TiN(001)/caesium chloride-structured RuSi(110) stack / r2SCAN+rVV10 / work of separation 1.71 J/m^2 / adhesion work (no more than twice the surface energy of the metal) 1.71 J/m^2 / wetting angle 92 ° / interfacial distance 2.34 Å
Fm-3m LaS(100)/P4<sub>1</sub>2<sub>1</sub>2 Ti<sub>5</sub>Si<sub>4</sub>(001) / r2SCAN+rVV10 / work of separation 1.59 J/m^2 / shortest distance across the interface 2.40 Å / Φ(LaS) − Φ(Ti<sub>5</sub>Si<sub>4</sub>) -1.60 eV
Pmmn RuB2(110) on Im-3 IrP3(110) / r2SCAN+rVV10 (remark: this method failed a lab check: work of separation) / work of separation 2.56 J/m^2
Im-3m Na(100)/Immm V<sub>3</sub>B<sub>4</sub>(001) / r2SCAN+rVV10 / work of separation 1.06 J/m^2 / shortest distance across the interface 2.90 Å / Φ(Na) − Φ(V<sub>3</sub>B<sub>4</sub>) -1.41 eV